First-principles data

Crystal  Space group  System  Theory  Remark  Result
4H-silicon carbide  -  substitutional Fe impurity at the C site, 2a position (0, 0, 0.19), optimal growth conditions for forming this defect  r²SCAN with HSE06 band edges  -  formation energy with Fermi level at valence band top (charge +3) 2.55 eV; formation energy with Fermi level at valence band top (charge +2) 2.84 eV; formation energy with Fermi level at valence band top (charge +1) 3.90 eV; formation energy with Fermi level at valence band top (charge 0) 5.64 eV; formation energy with Fermi level at valence band top (charge -1) 8.70 eV; formation energy with Fermi level at valence band top (charge -2) 11.78 eV
Co28Ni  I-43m  -  r²SCAN  -  bulk modulus 218 GPa
usovite-type Ba2CaCoV2F14  -  -  r²SCAN+U  -  volume 13.7 Å³ per atom
Hf2Pd2InSb  I-42d  -  r²SCAN shifted to the HSE06 gap  -  theoretical onset above band gap 0.39 eV; onset of direct absorption at 10 per μm 1.51 eV; direct absorption at 589 nm 41 per μm; efficiency of an ideal solar cell 0.5 μm thick by direct absorption 12.8 %
ordered Mg0.5Hg0.5S  Pmc21  neutral Mg-site vacancy, 32 atoms per supercell, pure elements as reference  PBEsol  doubtful  formation energy 5.54 eV
Tl3Dy2SbTe6  C2/m  -  r²SCAN+rVV10 shifted to the HSE06 gap  -  refractive index at long wavelengths 3.56; electronic permittivity 12.7; refractive index at 589 nm 4.70; birefringence at long wavelengths 0.054; birefringence at 589 nm 0.852; onset of direct absorption at 1 per μm 1.55 eV
GdRh3B2  P6/mmm  -  r²SCAN  -  elastic constant (C11) 371 GPa; elastic constant (C12) 101 GPa; elastic constant (C13) 210 GPa; elastic constant (C33) 214 GPa; elastic constant (C44) 109 GPa
Ba4Sn3O10  Cmce  -  r²SCAN  -  energy above hull 80 meV/atom; cohesive energy 5.17 eV/atom; density 6.37 g/cm³; formation energy with spin-orbit coupling -2.442 eV/atom
Ag7Zn2Ga2  Imm2  -  r²SCAN  -  interband ε2 (0.5 eV) 90; interband ε2 (0.75 eV) 58; interband ε2 (1 eV) 43; interband ε2 (1.25 eV) 32; interband ε2 (1.5 eV) 20; interband ε2 (2 eV) 11
Fe3Ni7  C2/m  -  PBEsol  -  volume 10.6 Å³ per atom
TlErS2  R-3m  -  r²SCAN+rVV10  -  mean on site force constant (Tl) 27 N/m; mean on site force constant (Er) 138 N/m; mean on site force constant (S) 96 N/m
CsTiSeS2  P-1  (110) surface, 3.4 Å film  r²SCAN  doubtful: it includes the strain energy of another functional's geometry  surface energy 0.67 J/m²
Sc3Zr3TiN8  R-3m  -  r²SCAN  -  states at the Fermi level per eV per atom of its element (Sc 3d) 0.20; states at the Fermi level per eV per atom of its element (Zr 4d) 0.25; states at the Fermi level per eV per atom of its element (Ti 3d) 0.075; states at the Fermi level per eV per atom of its element (N 2p) 0.040
Zr6Pd7Al16(110) surface  Fm-3m  outermost layer 2 Al, subsurface 2 Zr  r²SCAN  -  work function 4.11 eV
BiMn2ScO6  R3  -  r²SCAN+U  -  electron mass (in the ab plane) 1.5 m_e; electron mass (along c) 1.6 m_e
Ti3Pd2PtGe2Si  Amm2  uniaxially strained by +3% along [001]  LDA  -  density of states within about 0.2 eV of the Fermi level 0.529 states/eV per atom
cubic aluminum antimonide (110) on a cubic indium phosphide (110) substrate  -  -  HSE06  -  valence offset (film less substrate) 0.81 eV
RaMg2(AsO4)2  R-3  -  r²SCAN  -  electron mass (in the ab plane) 0.41 m_e; electron mass (along c) 0.46 m_e
CaCuIn  P-62m  -  r²SCAN  -  interband ε2 (3 eV) 8.2; interband ε2 (5 eV) 3.7
Mg2MnN2  C2/m  -  r²SCAN  -  elastic constant (C44) 73.2 GPa; elastic constant (C55) 75.2 GPa; elastic constant (C66) 81.7 GPa; elastic constant (C15) 50.0 GPa; elastic constant (C25) 4.7 GPa; elastic constant (C35) 29.7 GPa
Y6CTe2  P21/c  -  r²SCAN+rVV10  -  resistivity times mean free path along worst axis 51.0 ×10⁻¹⁶ Ω m²; spin polarisation of current 12 %
C12H8N2O4  P-1  at a pressure of 1 GPa  r²SCAN+D3(BJ)  -  theoretical smallest direct gap 2.652 eV
Ta2CrIr  P4/mmm  -  r²SCAN  -  density of states within about 0.2 eV of the Fermi level 0.656 states/eV per atom; mean Fermi velocity 3.951 10⁵ m/s
SrRuO4  I41/amd  -  r²SCAN  -  elastic constant (C11) 105 GPa; elastic constant (C12) 34.5 GPa; elastic constant (C13) 39.9 GPa; elastic constant (C33) 154 GPa; elastic constant (C44) 19.5 GPa; elastic constant (C66) 3.6 GPa
V2NiAl  P4/mmm  -  r²SCAN  -  formation energy -0.30 eV per atom
Cs2N3I  P4/mbm  -  r²SCAN  -  volume 30.6 Å³ per atom
Rb2NaNp3S8  Pc  -  r²SCAN+rVV10  -  nearest neighbours (Np–S) 2.56 Å; nearest neighbours (Na–S) 2.80 Å; nearest neighbours (Rb–S) 3.27 Å
Zn3O  P3m1  -  r²SCAN  -  net magnetic moment 0.00 μB per atom
CdHg5Se2Te4  Cm  neutral Te-site vacancy (site 1 of 4), 36 atoms per supercell, pure elements as reference  SevenNet-0 (machine-learned potential)  -  formation energy 1.02 eV
MnNi3Al2  P4/mmm  -  PBEsol+DMFT  -  largest lasting moment of a d shell in the paramagnet 3.557 μB; largest instantaneous moment of a d shell 3.710 μB
rock-salt ScP  Fm-3m  -  HSE06 + SOC  -  undoped Seebeck coefficient with scattering by density of states (300 K) -2 μV/K; undoped Seebeck coefficient with scattering by density of states (600 K) -4 μV/K; undoped Seebeck coefficient with scattering by density of states (900 K) -6 μV/K
P63mc CdS(11-20) on P21/c LaVO4(001)  -  -  r²SCAN+rVV10  -  work of separation 0.631 J/m²; shortest distance across 2.26 Å; interface dipole 0.316 eV